ordered Mg0.5Zn0.5Te (#115) | r²SCAN+rVV10 | unit-cell volume (4 atoms) 122.8 Å³ | volume per atom 30.71 Å³
PdRuHf2Sb2 (#122) | PBE | volume of the conventional unit cell (Z = 4) 509.0 Å³
Ag2V3Ca2O10 (#139) | PBE+U | volume of the conventional unit cell 401.5 Å³ | number of formula units Z 2 | volume per atom 11.81 Å³
chalcopyrite MgSnAs2 (I-42d) | HSE06 | volume of the conventional unit cell (16 atoms) 441.1 Å³ | volume per atom 27.57 Å³
KO3I (#11) | PET-MAD-S 1.6 (machine-learned potential) | conventional cell volume (Z = 2) 192.3 Å³
NiPd2Cr (#119) | PBEsol | cell volume V 104.0 Å³ | number of atoms in the cell 8
HfSn3S3Se5 (P3m1) | rVV10 | unit-cell volume (12 atoms) 306.1 Å³
SnMg2S3O (#8) | PET-OMAD-S (machine-learned potential) | cell volume V 296.4 Å³ | number of formula units Z 2
FeSi-type AlPt | BLYP | unit cell volume (Z = 4) 123.9 Å³
PdNiZrSi2 (#119) | TM | unit cell volume (10 atoms) 145.2 Å³
Sn2Mo (#180) | r2SCAN | cell volume V (9 atoms) 175.2 Å³ | volume per atom 19.46 Å³
SrRuO3 (monostrontium ruthenate) (#194) | SevenNet-l3i5 (machine-learned potential) | conventional cell volume 261.7 Å³ | number of atoms in the cell 20
Ta3WS2Se6 (#156) | rVV10 | unit cell volume 262.0 Å³ | number of atoms in the cell 12
ZrSiS (zirconium silicon sulfide) (#129) | r2SCAN | conventional cell volume 102.6 Å³ | number of atoms in the cell 6
NiPt2CoSi2 (#160) | r2SCAN | volume of the unit cell (hexagonal axes) 245.5 Å³ | number of atoms in the cell 18
Ga5FeLa (#123) | vdW-DF-cx (remark: not the ground state; doubtful) | unit cell volume 128.0 Å³ | number of atoms in the cell 7